Calculated properties

We ran r2SCAN+U on the manganese iron fluoride MnFe2F6 (P42/mnm) (absolute temperature 300 K) and found that its lattice thermal conductivity (k_L) is 6.9 W m⁻¹ K⁻¹, its κ_lat without phonon-isotope scattering is 6.9 W m⁻¹ K⁻¹, its phonon thermal conductivity κ_ph in grains of size 100 nm is 5.4 W m⁻¹ K⁻¹, its lattice thermal diffusivity is 2.4 mm²/s, its volumetric heat capacity at constant volume is 2.87 MJ/(m³ K) and its anharmonic phonon linewidth as a percentage of phonon frequency (weighted by heat capacity) is 3.1.

When Ti6Ga2N (P4/mmm) is calculated with DFT (r2SCAN), the titanium 3d density of states at the Fermi energy per eV per titanium atom is 1.05, the gallium 4s density of states at the Fermi energy per eV per gallium atom is 0.011, the gallium 4p density of states at the Fermi energy per eV per gallium atom is 0.21 and the nitrogen 2p density of states at the Fermi energy per eV per nitrogen atom is 0.078.

We ran r2SCAN+U on the copper palladium oxide CuPd3O6 (Cmmm) and found that its net magnetic moment μ is 0.00 μ_B/atom.

When Ca2IrPt3Ga4 intermetallic (P-4m2) is calculated with DFT (r2SCAN), the volume is 18.5 A^3/atom.

We ran r2SCAN+rVV10 on the zinc plutonium chloride ZnPuCl6 (P-31m) and found that its theoretical lowest direct bandgap is 1.18 eV and its theoretical band gap including spin-orbit coupling is 1.20 eV.

When IrCuGa (P-6m2) is calculated with DFT (r2SCAN), the formation enthalpy is -0.20 eV/atom.

When monoclinic LiYO2 (P21/c) is calculated with DFT (r2SCAN), the Li–O nearest-neighbor distance is 1.89 Å and the Y–O nearest-neighbor distance is 2.20 Å.

When the calcium tantalum boride CaTaB4 (P6/mmm) is calculated with DFT (r2SCAN), the bulk elastic modulus is 200 GPa.

When ordered Sr0.25Ca0.75HfSb2 (R-3m) (P = 4 GPa) is calculated with hybrid DFT (HSE06), the D(E) averaged from about 0.4 eV below to about 0.4 eV above E_F is 0.163 states/eV per atom.

We ran r2SCAN+rVV10 on C5H5NO2 (P212121) and found that its energy above the convex hull is 174 meV/atom, its cohesion energy is 5.06 eV/atom and its mass density is 1.51 g/cc.

We ran r2SCAN with HSE06 band edges on Fe3Si on ZnO(0001) (remark: this method failed its lab check) and found that its n-type Schottky barrier is -0.84 eV and its p-type Schottky barrier is 3.34 eV.

When V12CrGa3 intermetallic (Pmmm) is calculated with DFT (r2SCAN), the free-carrier plasma frequency is 2.33 eV, the RMS Fermi velocity is 1.88 ×10⁵ m/s, the product of resistivity and mean free path is 18.8 ×10⁻¹⁶ Ω m², the lowest Drude plasma frequency is 2.12 eV, the largest principal plasma frequency is 2.44 eV and the ρλ along the most favorable axis is 17.3 ×10⁻¹⁶ Ω m².

We ran r2SCAN+rVV10 on Ba3SeS2 (Immm) (absolute temperature 300 K) and found that its lattice thermal conductivity (k_L) is 5.3 W m⁻¹ K⁻¹, its κ_lat without phonon-isotope scattering is 5.3 W m⁻¹ K⁻¹, its phonon thermal conductivity κ_ph in grains of size 100 nm is 3.0 W m⁻¹ K⁻¹, its lattice thermal diffusivity is 4.4 mm²/s, its volumetric heat capacity at constant volume is 1.19 MJ/(m³ K) and its anharmonic phonon linewidth as a percentage of phonon frequency (weighted by heat capacity) is 2.0.

When Fe4MnRuPt4Ni2 (P4mm) is calculated with hybrid DFT (HSE06), the theoretical bandgap energy is 0.00 eV.

When CuBS2(110) on Na2HgO2(110) is calculated with r2SCAN+rVV10 with HSE06 band edges, the valence band offset E_v(CuBS2) − E_v(Na2HgO2) is 1.40 eV and the conduction band offset E_c(CuBS2) − E_c(Na2HgO2) is 1.34 eV.

When Pd3Pt2Ga2 intermetallic (C2/m) is calculated with DFT (r2SCAN), the real relative permittivity (n² − k²) at 633 nm is -6.9 and the ε″(633 nm) is 20.